Simulation summary

1. VNi12In3 (space group P4/mmm): r²SCAN ρλ figure of merit along the worst transport axis 34.8 ×10⁻¹⁶ Ω m², transport spin polarization 16 %